DFT results

[r²SCAN] In5NbTi6 in Cmmm: 3d-projected electron count per Ti site in the occupied bands = 2.9, DOS-weighted average of E − E_F over occupied Ti 3d states = -1.25 eV, 4d-projected electron count per Nb site in the occupied bands = 4.5, DOS-weighted average of E − E_F over occupied Nb 4d states = -1.51 eV, 5s-projected electron count per In site in the occupied bands = 1.1, DOS-weighted average of E − E_F over occupied In 5s states = -6.22 eV